Compound  Space group  Theory  Remark  Result
Na2CdSn  P63/mmc  r²SCAN+SOC  The undoped crystal's own electrons and holes change the coefficient by 10 μV/K or more up to 10²⁰ per cm³ at 300 K, up to 10²⁰ at 600 K and up to 10²⁰ at 900 K, and the second set's often at heavier doping and lower temperature too. Those values, of which some even have their sign reversed, hang on the overlap, and on giving electrons and holes the same relaxation time. r2SCAN can close a real gap  undoped conductivity σ along lattice vector a divided by scattering time τ at 300 K 25 ×10¹⁸ per Ω m s; undoped conductivity σ along lattice vector a divided by scattering time τ at 600 K 28 ×10¹⁸ per Ω m s; undoped conductivity σ along lattice vector a divided by scattering time τ at 900 K 32 ×10¹⁸ per Ω m s; intrinsic electrical conductivity in the c direction divided by the relaxation time at 300 K 6.4 ×10¹⁸ per Ω m s; intrinsic electrical conductivity in the c direction divided by the relaxation time at 600 K 7.6 ×10¹⁸ per Ω m s; intrinsic electrical conductivity in the c direction divided by the relaxation time at 900 K 9.3 ×10¹⁸ per Ω m s
hexagonal Ge2Sb2Te5  -  r²SCAN+SOC  The undoped crystal's own electrons and holes change the coefficient by 10 μV/K or more up to 10¹⁹ per cm³ at 300 K, up to 10²⁰ at 600 K and up to 10²⁰ at 900 K, and the second set's often at heavier doping and lower temperature too. Those values, of which some even have their sign reversed, hang on the gap, and on giving electrons and holes the same relaxation time. r2SCAN usually makes a gap too narrow. HSE06 gives these bands a gap of 0.09 eV  intrinsic conductivity normalised by the relaxation time τ at 300 K 2.4 ×10¹⁸ per Ω m s; intrinsic conductivity normalised by the relaxation time τ at 600 K 8.9 ×10¹⁸ per Ω m s; intrinsic conductivity normalised by the relaxation time τ at 900 K 15 ×10¹⁸ per Ω m s
Al2BiSb  I-42d  HSE06+SOC  -  undoped conductivity σ along lattice vector a divided by scattering time τ at 600 K 0.00065 ×10¹⁸ per Ω m s; undoped conductivity σ along lattice vector a divided by scattering time τ at 900 K 0.025 ×10¹⁸ per Ω m s; intrinsic electrical conductivity in the c direction divided by the relaxation time at 600 K 0.00063 ×10¹⁸ per Ω m s; intrinsic electrical conductivity in the c direction divided by the relaxation time at 900 K 0.023 ×10¹⁸ per Ω m s
zinc-blende Ge0.5Si0.5  -  HSE06+SOC  -  intrinsic conductivity normalised by the relaxation time τ at 600 K 0.00043 ×10¹⁸ per Ω m s; intrinsic conductivity normalised by the relaxation time τ at 900 K 0.024 ×10¹⁸ per Ω m s
Pd(NO3)2  P21/c  r²SCAN+SOC  -  conductivity-to-relaxation-time ratio (undoped, most conductive direction, 900 K) 0.00031 ×10¹⁸ per Ω m s; second-highest principal conductivity over scattering time at 900 K without doping 0.00018 ×10¹⁸ per Ω m s; σ/τ (no doping, third principal direction, T = 900 K) 2.6e-05 ×10¹⁸ per Ω m s
AuScSnTe3  P21/m  r²SCAN+SOC  The undoped crystal's own electrons and holes change the coefficient by 10 μV/K or more up to 10¹⁹ per cm³ at 600 K and up to 10²⁰ at 900 K, and the second set's often at heavier doping and lower temperature too. Those values hang on the gap, and on giving electrons and holes the same relaxation time. r2SCAN usually makes a gap too narrow. HSE06 gives these bands a gap of 0.54 eV  intrinsic conductivity normalised by the relaxation time τ at 300 K 0.014 ×10¹⁸ per Ω m s; intrinsic conductivity normalised by the relaxation time τ at 600 K 0.60 ×10¹⁸ per Ω m s; intrinsic conductivity normalised by the relaxation time τ at 900 K 2.6 ×10¹⁸ per Ω m s
Ti2TlC  P63/mmc  HSE06+SOC  -  intrinsic conductivity normalised by the relaxation time τ at 300 K 310 ×10¹⁸ per Ω m s; intrinsic conductivity normalised by the relaxation time τ at 600 K 310 ×10¹⁸ per Ω m s; intrinsic conductivity normalised by the relaxation time τ at 900 K 310 ×10¹⁸ per Ω m s
Ca3Te2Se  Immm  r²SCAN+SOC  -  undoped conductivity σ along lattice vector a divided by scattering time τ at 900 K 0.00016 ×10¹⁸ per Ω m s; b-axis electrical conductivity per relaxation time σ/τ of the undoped material at 900 K 0.00013 ×10¹⁸ per Ω m s; intrinsic electrical conductivity in the c direction divided by the relaxation time at 900 K 0.00012 ×10¹⁸ per Ω m s
Bi4Te3Se3  Cm  r²SCAN+SOC  The undoped crystal's own electrons and holes change the coefficient by 10 μV/K or more up to 10¹⁸ per cm³ at 300 K, up to 10¹⁹ at 600 K and up to 10²⁰ at 900 K, and the second set's often at heavier doping and lower temperature too. Those values, of which some even have their sign reversed, hang on the gap, and on giving electrons and holes the same relaxation time. r2SCAN usually makes a gap too narrow. HSE06 gives these bands a gap of 0.21 eV  conductivity-to-relaxation-time ratio (undoped, most conductive direction, 300 K) 0.094 ×10¹⁸ per Ω m s; conductivity-to-relaxation-time ratio (undoped, most conductive direction, 600 K) 1.5 ×10¹⁸ per Ω m s; conductivity-to-relaxation-time ratio (undoped, most conductive direction, 900 K) 4.7 ×10¹⁸ per Ω m s; second-highest principal conductivity over scattering time at 300 K without doping 0.084 ×10¹⁸ per Ω m s; second-highest principal conductivity over scattering time at 600 K without doping 1.4 ×10¹⁸ per Ω m s; second-highest principal conductivity over scattering time at 900 K without doping 4.3 ×10¹⁸ per Ω m s
GeO  Pmn21  HSE06+SOC  -  undoped conductivity σ along lattice vector a divided by scattering time τ at 900 K 0.00044 ×10¹⁸ per Ω m s; b-axis electrical conductivity per relaxation time σ/τ of the undoped material at 900 K 0.00041 ×10¹⁸ per Ω m s; intrinsic electrical conductivity in the c direction divided by the relaxation time at 900 K 0.00061 ×10¹⁸ per Ω m s
In3AsSe3  Cm  r²SCAN+SOC  The undoped crystal's own electrons and holes change the coefficient by 10 μV/K or more up to 10¹⁸ per cm³ at 600 K and up to 10¹⁹ at 900 K, and the second set's often at heavier doping and lower temperature too. Those values, of which some even have their sign reversed, hang on the gap, and on giving electrons and holes the same relaxation time. r2SCAN usually makes a gap too narrow. HSE06 gives these bands a gap of 0.91 eV  conductivity-to-relaxation-time ratio (undoped, most conductive direction, 300 K) 0.00043 ×10¹⁸ per Ω m s; conductivity-to-relaxation-time ratio (undoped, most conductive direction, 600 K) 0.099 ×10¹⁸ per Ω m s; conductivity-to-relaxation-time ratio (undoped, most conductive direction, 900 K) 0.69 ×10¹⁸ per Ω m s; second-highest principal conductivity over scattering time at 300 K without doping 0.00027 ×10¹⁸ per Ω m s; second-highest principal conductivity over scattering time at 600 K without doping 0.065 ×10¹⁸ per Ω m s; second-highest principal conductivity over scattering time at 900 K without doping 0.46 ×10¹⁸ per Ω m s
hexagonal GeSe  -  HSE06+SOC  -  intrinsic conductivity normalised by the relaxation time τ at 300 K 0.072 ×10¹⁸ per Ω m s; intrinsic conductivity normalised by the relaxation time τ at 600 K 1.2 ×10¹⁸ per Ω m s; intrinsic conductivity normalised by the relaxation time τ at 900 K 3.9 ×10¹⁸ per Ω m s
ordered Hg0.5Zn0.5Se  Pna21  r²SCAN+SOC  The undoped crystal's own electrons and holes change the coefficient by 10 μV/K or more up to 10¹⁸ per cm³ at 600 K and up to 10¹⁹ at 900 K, and the second set's often at heavier doping and lower temperature too. Those values, of which some even have their sign reversed, hang on the gap, and on giving electrons and holes the same relaxation time. r2SCAN usually makes a gap too narrow. HSE06 gives these bands a gap of 0.97 eV  intrinsic electrical conductivity in the c direction divided by the relaxation time at 600 K 0.041 ×10¹⁸ per Ω m s; intrinsic electrical conductivity in the c direction divided by the relaxation time at 900 K 0.31 ×10¹⁸ per Ω m s
BiRhSe  P213  HSE06+SOC  -  intrinsic conductivity normalised by the relaxation time τ at 300 K 0.00017 ×10¹⁸ per Ω m s; intrinsic conductivity normalised by the relaxation time τ at 600 K 0.084 ×10¹⁸ per Ω m s; intrinsic conductivity normalised by the relaxation time τ at 900 K 0.85 ×10¹⁸ per Ω m s
AuSbO3  C2/m  r²SCAN+SOC  The undoped crystal's own electrons and holes change the coefficient by 10 μV/K or more up to 10²⁰ per cm³ at 300 K, up to 10²⁰ at 600 K and up to 10²¹ at 900 K, and the second set's often at heavier doping and lower temperature too. Those values, of which some even have their sign reversed, hang on the overlap, and on giving electrons and holes the same relaxation time. r2SCAN can close a real gap. HSE06 gives these bands a gap of 0.44 eV  conductivity-to-relaxation-time ratio (undoped, most conductive direction, 300 K) 5.3 ×10¹⁸ per Ω m s; conductivity-to-relaxation-time ratio (undoped, most conductive direction, 600 K) 9.2 ×10¹⁸ per Ω m s; conductivity-to-relaxation-time ratio (undoped, most conductive direction, 900 K) 13 ×10¹⁸ per Ω m s; second-highest principal conductivity over scattering time at 300 K without doping 3.9 ×10¹⁸ per Ω m s; second-highest principal conductivity over scattering time at 600 K without doping 7.1 ×10¹⁸ per Ω m s; second-highest principal conductivity over scattering time at 900 K without doping 10 ×10¹⁸ per Ω m s
AgCu2SbS4  I-42m  r²SCAN+SOC  The undoped crystal's own electrons and holes change the coefficient by 10 μV/K or more up to 10¹⁹ per cm³ at 300 K, up to 10²⁰ at 600 K and up to 10²⁰ at 900 K, and the second set's often at heavier doping and lower temperature too. Those values, of which some even have their sign reversed, hang on the gap, and on giving electrons and holes the same relaxation time. r2SCAN usually makes a gap too narrow. HSE06 gives these bands a gap of 0.72 eV  intrinsic conductivity normalised by the relaxation time τ at 300 K 0.48 ×10¹⁸ per Ω m s; intrinsic conductivity normalised by the relaxation time τ at 600 K 1.5 ×10¹⁸ per Ω m s; intrinsic conductivity normalised by the relaxation time τ at 900 K 3.4 ×10¹⁸ per Ω m s
Ba4P2O  Cmce  r²SCAN+SOC  The undoped crystal's own electrons and holes change the coefficient by 10 μV/K or more up to 10¹⁸ per cm³ at 900 K, and the second set's often at heavier doping and lower temperature too. Those values hang on the gap, and on giving electrons and holes the same relaxation time. r2SCAN usually makes a gap too narrow. HSE06 gives these bands a gap of 1.58 eV  intrinsic conductivity normalised by the relaxation time τ at 900 K 0.0047 ×10¹⁸ per Ω m s
AuAsTe  Pca21  r²SCAN+SOC  The undoped crystal's own electrons and holes change the coefficient by 10 μV/K or more up to 10¹⁸ per cm³ at 600 K and up to 10¹⁹ at 900 K, and the second set's often at heavier doping and lower temperature too. Those values, of which some even have their sign reversed, hang on the gap, and on giving electrons and holes the same relaxation time. r2SCAN usually makes a gap too narrow. HSE06 gives these bands a gap of 0.72 eV  undoped conductivity σ along lattice vector a divided by scattering time τ at 300 K 0.00015 ×10¹⁸ per Ω m s; undoped conductivity σ along lattice vector a divided by scattering time τ at 600 K 0.064 ×10¹⁸ per Ω m s; undoped conductivity σ along lattice vector a divided by scattering time τ at 900 K 0.64 ×10¹⁸ per Ω m s; b-axis electrical conductivity per relaxation time σ/τ of the undoped material at 300 K 0.00016 ×10¹⁸ per Ω m s; b-axis electrical conductivity per relaxation time σ/τ of the undoped material at 600 K 0.063 ×10¹⁸ per Ω m s; b-axis electrical conductivity per relaxation time σ/τ of the undoped material at 900 K 0.60 ×10¹⁸ per Ω m s
MgHg4Te5  I-4m2  HSE06+SOC  -  intrinsic conductivity normalised by the relaxation time τ at 300 K 0.014 ×10¹⁸ per Ω m s; intrinsic conductivity normalised by the relaxation time τ at 600 K 0.27 ×10¹⁸ per Ω m s; intrinsic conductivity normalised by the relaxation time τ at 900 K 0.85 ×10¹⁸ per Ω m s
K2Mg5Sn3  I4/mmm  r²SCAN+SOC  The undoped crystal's own electrons and holes change the coefficient by 10 μV/K or more up to 10²¹ per cm³ at 300 K, up to 10²¹ at 600 K and up to 10²¹ at 900 K, and the second set's often at heavier doping and lower temperature too. Those values, of which some even have their sign reversed, hang on the overlap, and on giving electrons and holes the same relaxation time. r2SCAN can close a real gap. HSE06 gives these bands no gap  undoped conductivity σ along lattice vector a divided by scattering time τ at 300 K 36 ×10¹⁸ per Ω m s; undoped conductivity σ along lattice vector a divided by scattering time τ at 600 K 49 ×10¹⁸ per Ω m s; undoped conductivity σ along lattice vector a divided by scattering time τ at 900 K 64 ×10¹⁸ per Ω m s; intrinsic electrical conductivity in the c direction divided by the relaxation time at 300 K 1.9 ×10¹⁸ per Ω m s; intrinsic electrical conductivity in the c direction divided by the relaxation time at 600 K 2.0 ×10¹⁸ per Ω m s; intrinsic electrical conductivity in the c direction divided by the relaxation time at 900 K 2.4 ×10¹⁸ per Ω m s
orthorhombic BaSi2  Pnma  r²SCAN+SOC  The undoped crystal's own electrons and holes change the coefficient by 10 μV/K or more up to 10¹⁸ per cm³ at 900 K, and the second set's often at heavier doping and lower temperature too. Those values hang on the gap, and on giving electrons and holes the same relaxation time. r2SCAN usually makes a gap too narrow. HSE06 gives these bands a gap of 1.28 eV  undoped conductivity σ along lattice vector a divided by scattering time τ at 600 K 0.00039 ×10¹⁸ per Ω m s; undoped conductivity σ along lattice vector a divided by scattering time τ at 900 K 0.021 ×10¹⁸ per Ω m s; b-axis electrical conductivity per relaxation time σ/τ of the undoped material at 600 K 0.00032 ×10¹⁸ per Ω m s; b-axis electrical conductivity per relaxation time σ/τ of the undoped material at 900 K 0.017 ×10¹⁸ per Ω m s; intrinsic electrical conductivity in the c direction divided by the relaxation time at 600 K 0.00028 ×10¹⁸ per Ω m s; intrinsic electrical conductivity in the c direction divided by the relaxation time at 900 K 0.013 ×10¹⁸ per Ω m s
chalcopyrite ZnSnN2  -  HSE06+SOC  -  intrinsic conductivity normalised by the relaxation time τ at 900 K 0.0061 ×10¹⁸ per Ω m s
ordered Mg0.5Hg0.5Se  P3m1  r²SCAN+SOC  The undoped crystal's own electrons and holes change the coefficient by 10 μV/K or more up to 10¹⁸ per cm³ at 600 K and up to 10¹⁹ at 900 K, and the second set's often at heavier doping and lower temperature too. Those values, of which some even have their sign reversed, hang on the gap, and on giving electrons and holes the same relaxation time. r2SCAN usually makes a gap too narrow. HSE06 gives these bands a gap of 1.03 eV  undoped conductivity σ along lattice vector a divided by scattering time τ at 600 K 0.010 ×10¹⁸ per Ω m s; undoped conductivity σ along lattice vector a divided by scattering time τ at 900 K 0.14 ×10¹⁸ per Ω m s; intrinsic electrical conductivity in the c direction divided by the relaxation time at 600 K 0.0063 ×10¹⁸ per Ω m s; intrinsic electrical conductivity in the c direction divided by the relaxation time at 900 K 0.088 ×10¹⁸ per Ω m s
Ag2AuAlF6  C2/m  r²SCAN+SOC  -  conductivity-to-relaxation-time ratio (undoped, most conductive direction, 900 K) 0.00045 ×10¹⁸ per Ω m s; second-highest principal conductivity over scattering time at 900 K without doping 0.00019 ×10¹⁸ per Ω m s; σ/τ (no doping, third principal direction, T = 900 K) 0.00012 ×10¹⁸ per Ω m s